crystal	space group	system	functional	remark	result
InAl$_{4}$P$_{3}$Sb$_{2}$	Cm, no. 8	C-for-P substitution (site 3 of 3), 1 in 9	HSE06	-	calculated widest DOS gap near the Fermi level E$_{F}$ 0.914 eV; calculated energy gap between occupied and unoccupied states 0.000 eV
Sr$_{2}$CaO$_{3}$	Fddd, no. 70	-	r2SCAN	-	Sr root mean square displacement (1D RMSD) at 0 K 0.038 Å; Ca root mean square displacement (1D RMSD) at 0 K 0.047 Å; O root mean square displacement (1D RMSD) at 0 K 0.061 Å
LaY2MgN	P4/mmm	-	r2SCAN	-	nearest-neighbour Y–N distance 2.44 Å; nearest-neighbour La–N distance 2.59 Å; nearest-neighbour La–Mg distance 3.46 Å
Sc$_{3}$IrAl$_{3}$Si$_{2}$	P$\bar{6}$2m, no. 189	-	r2SCAN	-	bare intraband plasma frequency ħω_p 2.85 eV; lowest bare plasma energy over all polarisations 2.79 eV; lowest plasmon energy ħω_pl 16.74 eV; percentage of solar radiation absorbed by an opaque slab 51 %; T$_{lum}$ (film thickness 10 nm) 22 %; bandwidth of hyperbolic dispersion 0.00 eV
Ta2VFe3	R-3m	-	LDA	doubtful; without LO-TO splitting	highest Γ-point phonon frequency 356 cm-1
LiBa$_{2}$As$_{2}$	C2/m, no. 12	-	r2SCAN with spin–orbit coupling	-	valence-band spin-splitting energy 0.00 meV; valence-band linear Rashba/Dresselhaus spin-splitting coefficient 0.00 eV Å; spin splitting of the conduction band 0.00 meV; k-linear conduction-band spin-splitting coefficient 0.00 eV Å
Ca$_{2}$GaGeP	P2$_{1}$/m, no. 11	holes	r2SCAN with spin–orbit coupling	The undoped crystal's own electrons and holes change the coefficient by 10 μV/K or more up to 10¹⁹ per cm³ at 300 K, up to 10¹⁹ at 600 K and up to 10²⁰ at 900 K, and the second set's often at heavier doping and lower temperature too. Those values hang on the gap, and on giving electrons and holes the same relaxation time. r2SCAN usually makes a gap too narrow. HSE06 gives these bands a gap of 0.34 eV	peak thermoelectric power factor per relaxation time at room temperature 4.1 ×10¹⁰ W/(m K² s); peak thermoelectric power factor per relaxation time at 600 K 10 ×10¹⁰ W/(m K² s); peak thermoelectric power factor per relaxation time at 900 K 15 ×10¹⁰ W/(m K² s)
TlBiS$_{2}$	R$\bar{3}$m, no. 166	-	r2SCAN+rVV10	-	vibrational free energy at 50 K 20 meV per atom; vibrational free energy at 100 K 12 meV per atom; vibrational free energy at 200 K -18 meV per atom; vibrational free energy at 298 K -60 meV per atom; vibrational free energy at 600 K -231 meV per atom; vibrational free energy at 1000 K -518 meV per atom
Bi6HfO8(PO4)2	C2	Sn on Bi's site, site 4c at 0.01 0 0.35, in the growth that favours it most	r2SCAN with HSE06 band edges	-	formation energy at the VBM for charge state +1 0.01 eV; formation energy at the VBM for charge state 0 1.94 eV; formation energy at the VBM for charge state -1 3.93 eV
BaZn2Bi2	I4/mmm	(100) surface, 5.0 Å film	r2SCAN	-	average nearest-neighbor distance 2.896 Å; slab thickness d between the centres of the outermost atoms 2.935 Å; minimum nearest-neighbour distance 2.573 Å
SrPdP6	C2/m	-	r2SCAN	-	formation energy from the elements -0.47 eV/atom
TaVF$_{6}$	R$\bar{3}$m, no. 166	-	HSE06	-	high-frequency dielectric constant 2.28; refractive index n 1.51; linear birefringence 0.008; sub-bandgap reflectance 0.041; electronic polarizability 9.39 Å³ per formula unit
rocksalt YN	Fm$\bar{3}$m, no. 225	holes	PBEsol on HSE06 bands with spin–orbit coupling	-	carrier drift mobility (300 K) 190 cm² V⁻¹ s⁻¹; weighted mobility (T = 300 K) 160 cm² V⁻¹ s⁻¹; diffusivity D (T = 300 K) 4.9 cm²/s; momentum relaxation time at room temperature 62 fs; percentage of resistivity due to acoustic-phonon scattering, rounded to the nearest 5 percent 5; conductivity mass (300 K) 0.58 mₑ
Zr$_{6}$NiSi$_{2}$	P$\bar{6}$2m, no. 189	-	r2SCAN	-	optical dielectric constant (real part, 633 nm) 1.3; imaginary part of the relative permittivity at 633 nm 18
Zn$_{0.25}$Fe$_{0.75}$V$_{2}$O$_{4}$	I4$_{1}$/a, no. 88	random alloy	HSE06	-	calculated band-gap energy 2.27 eV
AgZnAlSe3	Cc	-	PET-OMAD-S (machine-learned potential)	-	transverse wave speed c$_{T}$ in a polycrystalline solid 2.018 km s⁻¹; Debye temperature from elastic constants 235.4 K